Computed values

* CuIrO2 (R-3m): r2SCAN meta-GGA unit cell volume (hexagonal axes) 146.6 Å³, number of formula units Z 3
* inverse spinel Co2VO4 (Imma, No. 74): r2SCAN meta-GGA unit cell volume 287.6 Å³, number of formula units Z 4
* AuHg2GaS4 (I-42m): DFT-LDA conventional cell volume 362.4 Å³, number of formula units Z 2
* Ag2PSe3 (silver hexaselenohypodiphosphate) (R-3, No. 148): optB86b-vdW conventional cell volume (hexagonal axes) 800.6 Å³, number of formula units Z 6
* Zr4Co5Ag3Sn4 (P-43m, No. 215): GGA-PBEsol unit cell volume (16 atoms) 262.1 Å³
* Ta5Cr3Al2C6 (P3m1, No. 156): GGA-PBE unit cell volume (16 atoms) 191.7 Å³, volume per atom 11.98 Å³
* LuNiSi2 (Cmcm, No. 63): r2SCAN meta-GGA unit cell volume 246.6 Å³, number of atoms in the cell 16, volume per atom 15.41 Å³
* W2CrO9 (Cmmm, No. 65): SevenNet-0 (machine-learned potential) volume of the unit cell 360.9 Å³, number of formula units Z 2
* Y5Ni2Al (I4/mcm, No. 140): r2SCAN meta-GGA volume of the conventional unit cell 773.1 Å³, number of atoms in the cell 32
* HfMo2N3 (P-3m1, No. 164): SevenNet-0 (machine-learned potential) (remark: doubtful: it relaxed to a cell whose proportions differ from the given one's by over 8%) cell volume V (Z = 1) 64.20 Å³
* Rb4PdC16Cl6 (Cm, No. 8): r2SCAN+rVV10 unit cell volume (Z = 4) 1983 Å³, volume per atom 18.36 Å³
* Sn2H2Cl4 (P21/c): rVV10 volume of the conventional unit cell 391.4 Å³, number of atoms in the cell 16
* GaIn5As3Sb3 (Pmm2, No. 25): r2SCAN meta-GGA cell volume 368.8 Å³, number of atoms in the cell 12
* PtCu2Al2 (R3m, No. 160): EAM (force field) (remark: doubtful: it relaxed to a cell whose proportions differ from the given one's by over 8%) unit cell volume (hexagonal axes) 212.1 Å³, number of atoms in the cell 15
* CaBe2Ge2 (P4/nmm, No. 129): r2SCAN meta-GGA volume of the unit cell 158.5 Å³, number of atoms in the cell 10, volume per atom 15.85 Å³
* orthorhombic NiGe (Pnma): PET-MAD-S 1.6 (machine-learned potential) volume of the conventional unit cell 106.4 Å³, number of formula units Z 4, volume per atom 13.30 Å³
* TaP (tantalum phosphide) (I41md, No. 109): r2SCAN meta-GGA unit cell volume (8 atoms) 125.9 Å³
* ZnWO4 (zinc tungstate) (I41/a, No. 88): r2SCAN meta-GGA volume of the conventional unit cell (24 atoms) 268.0 Å³
* Li2BeTiO4 (I-4, No. 82): r2SCAN meta-GGA conventional cell volume (Z = 2) 155.5 Å³, volume per atom 9.720 Å³
* Ga5AlN4As2 (Cm): DFT-LDA cell volume V 337.6 Å³, number of atoms in the cell 24, volume per atom 14.07 Å³
* In2BP3O12 (P63/m, No. 176): r2SCAN+D3 unit cell volume 448.9 Å³, number of atoms in the cell 36
* Sc2HfIn (P4/mmm, No. 123): PET-OMat-S (machine-learned potential) unit-cell volume 91.81 Å³, number of atoms in the cell 4, volume per atom 22.95 Å³
* CaTi2CN2 (P-3m1, No. 164): r2SCAN meta-GGA unit-cell volume (Z = 1) 66.24 Å³
* zinc blende gallium arsenide: bond-order (force field) cell volume 181.7 Å³, number of atoms in the cell 8
* Ni4Ag (R-3m): r2SCAN meta-GGA unit cell volume (hexagonal axes) 179.5 Å³, number of formula units Z 3
* Y3NiPd (C2/m): r2SCAN meta-GGA volume of the unit cell (20 atoms) 475.0 Å³
* IrPtNiAl3 (P4mm, No. 99): vdW-DF3-opt2 cell volume V (Z = 1) 79.98 Å³
* Ta2NbMo3 (I4/mmm, No. 139): GGA-PBEsol conventional cell volume 391.6 Å³, number of atoms in the cell 24
* ScZr2Au3 (Cmmm, No. 65): r2SCAN meta-GGA cell volume (24 atoms) 476.4 Å³
* CrSnSbO6 (P-31c, No. 163): r2SCAN+U cell volume V 198.9 Å³, number of formula units Z 2
* Be3HgS4 (P-43m, No. 215): GGA-PBEsol conventional cell volume (Z = 1) 134.4 Å³
* MoSTe (P-3m1, No. 164): rev-vdW-DF2 unit cell volume (Z = 2) 128.5 Å³